| Compound | Symmetry | Theory | Cell volume V [Å³] | Number of formula units Z |
|---|---|---|---|---|
| cadmium mercury selenide CdHgSe₂ | P4/mmm, tetragonal | DFT (r2SCAN) | 93.61 | 1 |